With r2SCAN+rVV10, we obtain for C14H32MgN10O16 (P-1) a nearest-neighbour Mg–O distance of 2.05 Å.
Calculations on tetragonal sodium beryllium phosphate (NaBePO₄) (I4̄, No. 82) with r2SCAN yield a nearest-neighbour P–O distance of 1.54 Å, a nearest-neighbour Be–O distance of 1.63 Å and a nearest-neighbour Na–O distance of 2.33 Å.
With r2SCAN+rVV10, we obtain for monoclinic H₅Se (Cm, No. 8) a smallest hydrogen–hydrogen separation d_min of 0.74 Å and a nearest-neighbour H–Se distance of 1.47 Å.
Calculations on Mg2Cu2Al (Immm) with r2SCAN yield a nearest-neighbour Cu–Al distance of 2.44 Å and a nearest-neighbour Mg–Cu distance of 2.72 Å.
With r2SCAN, we obtain for tetragonal intermetallic Mg₄IrPt₃ (P4/mmm, No. 123) a nearest-neighbour Mg–Ir distance of 2.69 Å and a nearest-neighbour Mg–Pt distance of 2.69 Å.
With r2SCAN, we obtain for monoclinic LiAg(NO₃)₂ (C2/c, No. 15) a nearest-neighbour N–O distance of 1.24 Å, a nearest-neighbour Li–O distance of 2.17 Å and a nearest-neighbour Ag–O distance of 2.41 Å.
With r2SCAN+rVV10, we obtain for tetragonal intermetallic BaPtAgBi₂ (P4/nmm, No. 129) a nearest-neighbour Pt–Bi distance of 2.73 Å, a nearest-neighbour Ag–Bi distance of 2.93 Å and a nearest-neighbour Ba–Bi distance of 3.69 Å.
With r2SCAN, we obtain for hexagonal intermetallic Ba₂Ag₇In₁₂ (P6̄, No. 174) a nearest-neighbour Ag–In distance of 2.81 Å, a nearest-neighbour Ba–Ag distance of 3.57 Å and a nearest-neighbour Ba–In distance of 3.67 Å.
With r2SCAN+rVV10, we obtain for tetragonal K₂PI₅ (I4mm, No. 107) a nearest-neighbour P–I distance of 2.45 Å and a nearest-neighbour K–I distance of 3.80 Å.
With r2SCAN, we obtain for tetragonal intermetallic MgPd₁₅In₄ (P4/mmm, No. 123) a nearest-neighbour Mg–Pd distance of 2.78 Å, a smallest palladium–palladium separation d_min of 2.78 Å and a nearest-neighbour Pd–In distance of 2.82 Å.
With r2SCAN+rVV10, we obtain for BaCeAgSe2S (Cmcm) a nearest-neighbour Ag–S distance of 2.59 Å, a nearest-neighbour Ag–Se distance of 2.62 Å, a nearest-neighbour Ce–S distance of 2.87 Å and a nearest-neighbour Ba–S distance of 3.17 Å.
With r2SCAN, we obtain for tetragonal intermetallic Hf₂CoRh (P4/mmm, No. 123) a nearest-neighbour Hf–Co distance of 2.79 Å and a nearest-neighbour Hf–Rh distance of 2.79 Å.
Calculations on BeAl2B28 (P1) with r2SCAN yield a smallest boron–boron separation d_min of 1.72 Å, a nearest-neighbour Be–B distance of 1.86 Å and a nearest-neighbour Al–B distance of 2.04 Å.
Calculations on orthorhombic KPtGe₂ (potassium platinum germanide) (Cmcm, No. 63) with r2SCAN yield a nearest-neighbour Pt–Ge distance of 2.55 Å and a nearest-neighbour K–Pt distance of 3.39 Å.
Calculations on cubic intermetallic CaMgZnAl (F4̄3m, No. 216) with r2SCAN yield a nearest-neighbour Ca–Zn distance of 3.02 Å, a nearest-neighbour Mg–Al distance of 3.02 Å and a nearest-neighbour Mg–Zn distance of 3.02 Å.
With r2SCAN+rVV10, we obtain for orthorhombic thallium magnesium chloride (TlMgCl₃) (Pnma, No. 62) a nearest-neighbour Mg–Cl distance of 2.42 Å and a nearest-neighbour Tl–Cl distance of 3.17 Å.
With r2SCAN+U, we obtain for triclinic Li₂PuMo₂O₁₀ (lithium plutonium molybdenum oxide) (P1̄, No. 2) a nearest-neighbour Mo–O distance of 1.75 Å, a nearest-neighbour Pu–O distance of 1.76 Å and a nearest-neighbour Li–O distance of 2.00 Å.
Calculations on Sr3Ni2 (Cmmm) with r2SCAN yield a smallest nickel–nickel separation d_min of 2.30 Å and a nearest-neighbour Sr–Ni distance of 3.00 Å.
Calculations on monoclinic Pt₂Ge₃ (platinum germanide) (P2₁/m, No. 11) with r2SCAN yield a nearest-neighbour Pt–Ge distance of 2.47 Å and a smallest germanium–germanium separation d_min of 2.50 Å.
With r2SCAN, we obtain for tetragonal intermetallic TaMnPt₁₄ (P4/mmm, No. 123) a smallest platinum–platinum separation d_min of 2.75 Å, a nearest-neighbour Ta–Pt distance of 2.75 Å and a nearest-neighbour Mn–Pt distance of 2.76 Å.
Calculations on tetragonal intermetallic Ni₄RhCu₄ (I4/mmm, No. 139) with r2SCAN yield a smallest copper–copper separation d_min of 2.49 Å, a nearest-neighbour Ni–Cu distance of 2.52 Å and a nearest-neighbour Ni–Rh distance of 2.52 Å.
Calculations on tetragonal Y₂RhPd₃Ge₄ (yttrium rhodium palladium germanide) (P4̄m2, No. 115) with r2SCAN yield a nearest-neighbour Pd–Ge distance of 2.43 Å, a nearest-neighbour Rh–Ge distance of 2.50 Å and a nearest-neighbour Y–Ge distance of 3.15 Å.
With r2SCAN, we obtain for monoclinic Ta₄V₂Ga₃C₃ (tantalum vanadium gallium carbide) (C2/c, No. 15) a nearest-neighbour V–C distance of 2.06 Å, a nearest-neighbour Ta–C distance of 2.15 Å and a nearest-neighbour V–Ga distance of 2.72 Å.
With r2SCAN+U, we obtain for AgCuO2 (P2/m) a nearest-neighbour Cu–O distance of 1.93 Å and a nearest-neighbour Ag–O distance of 2.15 Å.
With r2SCAN+rVV10, we obtain for triclinic C₁₅H₁₅NO₆S (P1̄, No. 2) a nearest-neighbour H–N distance of 1.02 Å, a nearest-neighbour C–H distance of 1.08 Å, a nearest-neighbour C–O distance of 1.22 Å, a smallest carbon–carbon separation d_min of 1.35 Å and a nearest-neighbour O–S distance of 1.43 Å.
With r2SCAN, we obtain for orthorhombic Mn₂Pd₅Si (manganese palladium silicide) (Pbam, No. 55) a nearest-neighbour Pd–Si distance of 2.49 Å and a nearest-neighbour Mn–Pd distance of 2.64 Å.
Calculations on BaTb2NiO5 (Immm) with r2SCAN+U yield a nearest-neighbour Ni–O distance of 1.89 Å, a nearest-neighbour Tb–O distance of 2.26 Å and a nearest-neighbour Ba–O distance of 2.89 Å.
With r2SCAN, we obtain for BiNbNiSe3 (P21/m) a nearest-neighbour Ni–Se distance of 2.35 Å, a nearest-neighbour Nb–Se distance of 2.51 Å and a smallest bismuth–bismuth separation d_min of 3.05 Å.
Calculations on orthorhombic V₁₂Ga₃P (vanadium gallium phosphide) (Pmmm, No. 47) with r2SCAN yield a smallest vanadium–vanadium separation d_min of 2.28 Å, a nearest-neighbour V–P distance of 2.55 Å and a nearest-neighbour V–Ga distance of 2.65 Å.
With r2SCAN, we obtain for orthorhombic intermetallic Sc₃CuZn (Cmcm, No. 63) a nearest-neighbour Sc–Zn distance of 2.82 Å and a nearest-neighbour Sc–Cu distance of 2.83 Å.
Calculations on trigonal NaAgZrCl₆ (sodium silver zirconium chloride) (P3̄1c, No. 163) with r2SCAN+rVV10 yield a nearest-neighbour Zr–Cl distance of 2.48 Å, a nearest-neighbour Ag–Cl distance of 2.73 Å and a nearest-neighbour Na–Cl distance of 2.78 Å.
Calculations on Gd2TeS2 (P-3m1) with r2SCAN+rVV10 yield a nearest-neighbour Gd–S distance of 2.71 Å and a nearest-neighbour Gd–Te distance of 3.31 Å.